Simulation summary

1. NbCu (P4/mmm): DFT (r2SCAN) density 8.791 g/cm³, mean distance to the nearest neighbour 2.744 Å, lattice constant a 2.744 Å, lattice constant c 3.925 Å, mean distance from the Cu site to its 12 nearest neighbours 2.754 Å